Computed values

rhombohedral Y-Ir compound YIr3 in #166 by r2SCAN → unit cell volume (hexagonal axes) 631.8 Å³, number of formula units Z 9
monoclinic Sc2NbC2 (scandium niobium carbide) in #15 by r2SCAN → unit cell volume (Z = 4) 293.6 Å³
AlBAs2 in P-6m2 by PBE+D3(BJ) → unit cell volume 284.4 Å³, number of formula units Z 4, volume per atom 17.78 Å³
cubic Ag-Ru compound AgRu7 in #225 by vdW-DF → unit cell volume (32 atoms) 475.2 Å³
rhombohedral Ca3SeO6 in #148 by MACE-MPA-0+D3(BJ) (machine-learned potential) → unit cell volume (hexagonal axes, 30 atoms) 371.9 Å³, volume per atom 12.40 Å³
ZnInNO in Pca21 by r2SCAN → unit cell volume (Z = 4) 219.9 Å³, volume per atom 13.74 Å³
CaIrPtSi2 in P4/nmm by PBEsol → unit cell volume (Z = 2) 167.8 Å³
orthorhombic InGaNSb in #31 by r²SCAN+SOC → unit cell volume 169.6 Å³, number of atoms in the cell 8, volume per atom 21.20 Å³
19H-SiC by PET-OMat-S (machine-learned potential) → unit cell volume 398.5 Å³, number of formula units Z 19, volume per atom 10.49 Å³
tetragonal CsNbO3 (cesium niobium oxide) in #99 by r2SCAN → unit cell volume 90.30 Å³, number of atoms in the cell 5
Co2Zn2Ge in P-3m1 by r²SCAN-L → unit cell volume (Z = 1) 67.64 Å³
trigonal TaVC (tantalum vanadium carbide) in #156 by r2SCAN → unit cell volume 37.08 Å³, number of formula units Z 1
tetragonal PbS2 (lead sulfide) in #140 by PBEsol → unit cell volume (12 atoms) 275.1 Å³, volume per atom 22.92 Å³
tetragonal AlN (aluminum nitride) in #136 by PBEsol → unit cell volume (8 atoms) 87.14 Å³
rhombohedral InAl3As4 (indium aluminum arsenide) in #160 by LDA → unit cell volume (hexagonal axes) 564.6 Å³, number of atoms in the cell 24
orthorhombic W-Mo-Rh compound WMoRh2 in #65 by PBEsol → unit cell volume 114.8 Å³, number of atoms in the cell 8
orthorhombic Cs2Ba2Cl3I3 in #47 by PBE → unit cell volume (10 atoms) 534.5 Å³
β-WB by PET-MAD-S 1.6 (machine-learned potential) → unit cell volume (8 atoms) 82.79 Å³
rhombohedral La5Fe2B6 (lanthanum iron boride) in #166 by r²SCAN+rVV10 → unit cell volume (hexagonal axes, 39 atoms) 664.2 Å³, volume per atom 17.03 Å³
rhombohedral Mg-Ti-Pt-Cu compound Mg2Ti3Pt21Cu2 in #166 by r2SCAN → unit cell volume (hexagonal axes, 84 atoms) 1249 Å³
V3Pt5 in Amm2 by HSE06 → unit cell volume 226.5 Å³, number of formula units Z 2
sapphire (Al2O3) by r²SCAN+U → unit cell volume (hexagonal axes, 30 atoms) 255.0 Å³, volume per atom 8.500 Å³
monoclinic Al3GaN3P in #6 by r2SCAN → unit cell volume 101.5 Å³, number of formula units Z 1
cubic SrRu2NbO6 (strontium ruthenium niobium oxide) in #225 by PBEsol → unit cell volume (Z = 4) 458.1 Å³, volume per atom 11.45 Å³